First-principles data

r2SCAN+U predicts that monoclinic Cs7Fe2O8 [P2_1/c, monoclinic] has a ratio of bulk to shear moduli (K/G) of 2.39, a longitudinal speed of sound of 2.91 km/s, a vt of 1.51 km/s, an average speed of sound of 1.69 km/s, a ΘD of 176 K and a κph,min of 0.40 W/mK.

r2SCAN+rVV10 predicts that hexagonal La6MnSb2 [P-62m, hexagonal] (remark: metallic, and in good metals electrons carry most of the heat) has a ratio of bulk to shear moduli (K/G) of 1.86, a longitudinal speed of sound of 3.37 km/s, a vt of 1.89 km/s, an average speed of sound of 2.10 km/s, a ΘD of 196 K and a κph,min of 0.39 W/mK.

r2SCAN+U gives monoclinic Sr2CoRuO6 [C2/m, monoclinic] a ratio of bulk to shear moduli (K/G) of 2.30, a longitudinal speed of sound of 6.57 km/s, a vt of 3.45 km/s, an average speed of sound of 3.86 km/s, a ΘD of 502 K and a κph,min of 1.4 W/mK.

r2SCAN gives monoclinic MgZr2Se4 [P2/m, monoclinic] (remark: metallic, and in good metals electrons carry most of the heat) a ratio of bulk to shear moduli (K/G) of 1.58, a longitudinal speed of sound of 4.60 km/s, a vt of 2.69 km/s, an average speed of sound of 2.99 km/s, a ΘD of 313 K and a κph,min of 0.69 W/mK.